First-principles data

formula; space group; theory; result
Ni2Sb; P4/nmm; DFT (r2SCAN); ρλ along the worst axis 11.1 ×10⁻¹⁶ Ω m²
AuBa4Te3; Pmmm; r²SCAN+rVV10; "ρλ along the worst axis 75.8 ×10⁻¹⁶ Ω m²; current spin polarization 67 %"
CeCs3Pb2Se6; C2/m; r²SCAN+rVV10; ρλ along the worst axis 434 ×10⁻¹⁶ Ω m²
TiYZr; Pmmn; DFT (r2SCAN); ρλ along the worst axis 126 ×10⁻¹⁶ Ω m²